{"formula": "La4ON", "sg": "P4/nmm", "xc": "r²SCAN", "volume of the conventional unit cell [Å³]": 295.3, "number of atoms in the cell": 12}
{"formula": "YTaBi2O8", "sg": "Immm", "xc": "r²SCAN", "conventional cell volume [Å³]": 684.5, "number of atoms in the cell": 48}
{"formula": "Cu2NiO2", "sg": "P-3m1", "xc": "WC", "unit cell volume [Å³]": 48.28, "number of atoms in the cell": 5, "volume per atom [Å³]": 9.655}
{"formula": "Sn2Ge2Se3Te", "sg": "Pm", "xc": "rVV10", "unit cell volume [Å³]": 228.3, "number of atoms in the cell": 8}
{"formula": "Hg3Zn2Se5", "sg": "R3m", "xc": "PET-MAD-S 1.6 (machine-learned potential)", "volume of the unit cell (hexagonal axes) [Å³]": 804.9, "number of formula units Z": 3}
{"formula": "LaThN2I", "sg": "I4mm", "xc": "r2SCAN+rVV10", "conventional cell volume [Å³]": 238.9, "number of atoms in the cell": 10, "volume per atom [Å³]": 23.89}
{"formula": "ordered Hf0.75Zr0.25O2", "sg": "I-42m", "xc": "PBEsol", "volume of the unit cell (24 atoms) [Å³]": 261.3}
{"formula": "hexagonal InGaO3", "sg": "P63/mmc", "xc": "r²SCAN", "conventional cell volume [Å³]": 115.0, "number of atoms in the cell": 10}
{"formula": "In6GaAs7", "sg": "R3m", "xc": "LDA", "unit-cell volume (hexagonal axes) [Å³]": 1131, "number of atoms in the cell": 42}
{"formula": "Ga3PAsSb", "sg": "P3m1", "xc": "r2SCAN+SOC", "cell volume (Z = 1) [Å³]": 143.1}
{"formula": "MgLaAuGa", "sg": "F-43m", "xc": "SCAN", "unit-cell volume (Z = 4) [Å³]": 358.7, "volume per atom [Å³]": 22.42}
{"formula": "titanite-type CaGe2O5", "sg": "C2/c", "xc": "r²SCAN", "cell volume [Å³]": 366.6, "number of atoms in the cell": 32}
{"formula": "AuCu3Ge4", "sg": "P2/m", "xc": "PBEsol", "cell volume V [Å³]": 129.1, "number of atoms in the cell": 8, "volume per atom [Å³]": 16.14}
{"formula": "YNiSi", "sg": "Pnma", "xc": "PBE", "cell volume [Å³]": 204.6, "number of atoms in the cell": 12}
{"formula": "diamond cubic Sn", "xc": "PBE", "unit cell volume [Å³]": 297.7, "number of atoms in the cell": 8}
{"formula": "KCaVO4", "sg": "Cmcm", "xc": "HSE06", "conventional cell volume [Å³]": 852.9, "number of atoms in the cell": 56}